First-principles data

LaZrPtH in P4/nmm
functional: DFT (r2SCAN)
total spin moment: 0.00 μB per formula unit

iron(III) selenate in No. 148
functional: r2SCAN+U
total magnetic moment per formula unit: 0.00 μB